Simulation summary

According to r2SCAN, Ti$_{3}$Fe$_{2}$RuGe$_{3}$ [Amm2] has a unit cell volume (Z = 2) of 256.9 Å³ and a volume per atom of 14.27 Å³.
According to PBEsol, VOF$_{2}$ [C2/c] has a unit cell volume (16 atoms) of 192.2 Å³ and a volume per atom of 12.01 Å³.
At the PBE level, Zn$_{8}$S$_{4}$Te$_{3}$Se [P3m1] shows a unit cell volume of 384.1 Å³ and a number of formula units Z of 1.
At the LDA level, CaBi$_{2}$O$_{6}$ [P$\bar{3}$1m] shows a unit cell volume (9 atoms) of 130.2 Å³.
According to r2SCAN, Ti10Al3Sb3 [Fmm2] has a unit cell volume of 1123 Å³ and a number of formula units Z of 4.
According to r2SCAN, CsRbAgBi [Amm2] has a unit cell volume of 678.4 Å³ and a number of atoms in the cell of 16.
According to r2SCAN+rVV10, Tl$_{2}$CaSiO$_{4}$ [C222$_{1}$] has a unit cell volume (32 atoms) of 564.8 Å³.
At the r2SCAN level, LiC$_{6}$ [P6/mmm] shows a unit cell volume of 59.08 Å³, a number of formula units Z of 1 and a volume per atom of 8.440 Å³.
According to r2SCAN, Eu2MnH6 [Fm-3m] has a unit cell volume of 388.4 Å³ and a number of formula units Z of 4.
According to HSE06, TaMoIrRh [Pmmm] has a unit cell volume of 59.91 Å³ and a number of atoms in the cell of 4.
At the PET-OMAD-S (machine-learned potential) level, Mg5Se4Te [I4/m] shows a unit cell volume (20 atoms) of 426.9 Å³.
According to r2SCAN+D3(BJ), TiMo3SSe7 [Pm] has a unit cell volume (12 atoms) of 244.9 Å³.
At the revPBE+D3(BJ) level, ZB InAs shows a unit cell volume (8 atoms) of 227.0 Å³.
At the r2SCAN level, In$_{5}$AlAs$_{3}$Sb$_{3}$ [P3m1] shows a unit cell volume (Z = 1) of 370.0 Å³.
According to r2SCAN, NaLi$_{2}$Ga$_{4}$SbTe$_{6}$ [P1] has a unit cell volume of 432.6 Å³, a number of formula units Z of 1 and a volume per atom of 30.90 Å³.
According to MACE-MPA-0 (machine-learned potential), HgZn$_{4}$STe$_{4}$ [Imm2] has a unit cell volume of 581.6 Å³ and a number of formula units Z of 2.
At the r2SCAN+rVV10 level, TiRuTeO7 [P21] shows a unit cell volume (Z = 8) of 862.4 Å³ and a volume per atom of 10.78 Å³.
At the PBE level, EuCd$_{2}$P$_{2}$ [P$\bar{3}$m1] shows a unit cell volume (Z = 1) of 116.4 Å³ and a volume per atom of 23.28 Å³.
According to PBEsol, Be$_{2}$B$_{6}$O$_{11}$ [P$\bar{1}$] has a unit cell volume of 2164 Å³, a number of atoms in the cell of 304 and a volume per atom of 7.120 Å³.
According to PBE, Ca$_{2}$MnSbO$_{6}$ [P2$_{1}$/c] has a unit cell volume (Z = 2) of 239.0 Å³ and a volume per atom of 11.95 Å³.
According to PET-OMat-S (machine-learned potential), TaRh5 [Cmmm] has a unit cell volume (12 atoms) of 175.1 Å³.
At the PBEsol level, La$_{2}$BiAlO$_{6}$ [P4/mmm] shows a unit cell volume (10 atoms) of 139.2 Å³ and a volume per atom of 13.92 Å³.
At the PBEsol level, Ag$_{2}$HgGeSe$_{2}$Te$_{2}$ [C2] shows a unit cell volume of 456.6 Å³, a number of formula units Z of 2 and a volume per atom of 28.54 Å³.
According to SevenNet-l3i5 (machine-learned potential), A15 Mo$_{3}$Ge has a unit cell volume of 122.6 Å³ and a number of formula units Z of 2.
According to HSE06, TlCdRhCl$_{6}$ [P312] has a unit cell volume (9 atoms) of 263.7 Å³.
According to r2SCAN, MgZnO$_{2}$ [P$\bar{6}$m2] has a unit cell volume of 44.56 Å³ and a number of formula units Z of 1.
At the r2SCAN level, TbHg [Pm$\bar{3}$m] shows a unit cell volume (Z = 1) of 50.96 Å³.
At the PBEsol level, Be$_{2}$ZnCdSe$_{4}$ [Pm] shows a unit cell volume of 164.7 Å³ and a number of atoms in the cell of 8.
According to HSE06, Pb$_{2}$SnS$_{3}$ [Pmmn] has a unit cell volume of 321.0 Å³ and a number of atoms in the cell of 12.
According to r2SCAN, ScTi$_{2}$Se$_{4}$ [C2/m] has a unit cell volume (Z = 2) of 295.4 Å³ and a volume per atom of 21.10 Å³.
According to r2SCAN, RhCu$_{3}$ [Pmmm] has a unit cell volume (4 atoms) of 48.61 Å³.
At the SCAN level, CdPb$_{3}$Se$_{2}$Te$_{2}$ [R3m] shows a unit cell volume (hexagonal axes, Z = 3) of 718.4 Å³ and a volume per atom of 29.93 Å³.